1. MgCd3Se4 [P-43m]: WC volume of the conventional unit cell (8 atoms) 223.7 Å³, volume per atom 27.96 Å³
2. InClBr2 [C2]: r2SCAN+D3(BJ) volume of the conventional unit cell (Z = 4) 477.8 Å³